First-principles data

Formula	Space group	Functional	Remark	Result
tetragonal Ti2TaIn	P4/mmm, No. 123	r²SCAN	-	conventional cell volume (4 atoms) 73.04 Å³
monoclinic Na2LaSbTe3S	Pm, No. 6	rVV10	-	unit cell volume (Z = 1) 253.5 Å³
rhombohedral ScTlSe2	R-3m, No. 166	GGA-PBE	-	unit cell volume (hexagonal axes, 12 atoms) 321.2 Å³; volume per atom 26.77 Å³
tetragonal Y4Ir3Ga16	P4/mmm, No. 123	r²SCAN	-	conventional cell volume (Z = 1) 414.9 Å³; volume per atom 18.04 Å³
Y7ScMo8F48	R-3	r2SCAN+U	-	unit-cell volume (hexagonal axes, 192 atoms) 3312 Å³
monoclinic AgAl2Cl7	C2, No. 5	r2SCAN+rVV10	-	unit-cell volume (20 atoms) 563.0 Å³
orthorhombic Sr3Sn5	Cmcm, No. 63	SevenNet-0 (machine-learned potential)	-	cell volume V (32 atoms) 1033 Å³
Ag2CoBr4	I-42m	r2SCAN+U+rVV10	-	unit cell volume (Z = 2) 407.8 Å³
Zr3C2	P4/mbm	MACE-MPA-0 (machine-learned potential)	-	unit cell volume (Z = 2) 136.2 Å³
tetragonal HfMo2Si2	I4/mmm, No. 139	PET-OMat-S (machine-learned potential)	-	conventional cell volume 163.7 Å³; number of formula units Z 2
cubic ScCuCdAl	F-43m, No. 216	LDA	-	unit cell volume 257.7 Å³; number of atoms in the cell 16
Au2In2SnSb	R3m	r²SCAN	-	unit cell volume (hexagonal axes, Z = 3) 446.5 Å³
monoclinic ScAl3O6	Cm, No. 8	r²SCAN	-	unit cell volume 192.8 Å³; number of formula units Z 2
MnNiSTe	P3m1	SevenNet-l3i5 (machine-learned potential)	doubtful: it relaxed to a cell whose proportions differ from the given one's by over 8%	cell volume (4 atoms) 71.34 Å³; volume per atom 17.84 Å³
tetragonal Ba2ZrSnO6	P4/mmm, No. 123	PET-OMat-S+D3(BJ) (machine-learned potential)	-	conventional cell volume (Z = 1) 146.8 Å³
Nb4C5	I4/m	PET-OMat-S (machine-learned potential)	-	volume of the unit cell (18 atoms) 220.9 Å³
cubic Tb2MnGa6	Fm-3m, No. 225	r²SCAN	-	unit cell volume 663.1 Å³; number of formula units Z 4
CaSrZr2O6	P4/mmm	GGA-PBEsol	-	conventional cell volume 139.2 Å³; number of atoms in the cell 10; volume per atom 13.92 Å³
trigonal barium digermanide	P-3m1, No. 164	PET-OMAD-S (machine-learned potential)	-	cell volume V (Z = 1) 80.81 Å³
trigonal InAl3N4	P3m1, No. 156	PET-OMAD-S (machine-learned potential)	-	cell volume V 93.28 Å³; number of atoms in the cell 8
orthorhombic Ir2GeSi	Pmn21, No. 31	PET-OMat-S (machine-learned potential)	-	volume of the unit cell 122.4 Å³; number of atoms in the cell 8
monoclinic Zn2GeSiN4	Pc, No. 7	WC	-	unit cell volume 174.6 Å³; number of atoms in the cell 16
monoclinic CsCu3O2	C2/c, No. 15	r²SCAN	-	cell volume 521.3 Å³; number of formula units Z 4; volume per atom 21.72 Å³
orthorhombic Na3AgO2	Ibam, No. 72	r²SCAN	-	volume of the unit cell 346.5 Å³; number of formula units Z 4